First-principles data

| crystal | space group | functional | result |
|---|---|---|---|
| monoclinic Ga4Hf3Pd2 | No. 12 | r2SCAN | plasma frequency 3.32 eV; rms Fermi velocity 3.33 ×10⁵ m/s; resistivity times mean free path 16.5 ×10⁻¹⁶ Ω m²; lowest plasma frequency 2.73 eV; highest plasma frequency 4.14 eV; resistivity times mean free path along best axis 10.2 ×10⁻¹⁶ Ω m² |
| Bi2Al4O9(010) [Pbam]/Sb2S3(100) [Pnma] interface | - | r2SCAN+rVV10 | work of separation 0.183 J/m²; shortest distance across 2.35 Å; interface dipole -0.822 eV |
| orthorhombic Cs2Te3 | No. 36 | HSE06 + SOC | undoped carriers of each sign (600 K) 5.4e+15 per cm³; undoped carriers of each sign (900 K) 3.2e+17 per cm³ |
| tetragonal Mn4RhTa5 | No. 123 | r2SCAN | states at the Fermi level per eV per atom of its element (Ta 5d) 0.34; states at the Fermi level per eV per atom of its element (Mn 3d) 0.24; states at the Fermi level per eV per atom of its element (Rh 4d) 0.52 |